According to HSE06+SOC, In0.125Al0.4375Ga0.4375N/In0.1875Al0.8125N on Mg0.1875Zn0.8125O(0001) has a calculated energy gap of In0.125Al0.4375Ga0.4375N of 3.398 eV and a calculated energy gap of In0.1875Al0.8125N of 3.665 eV.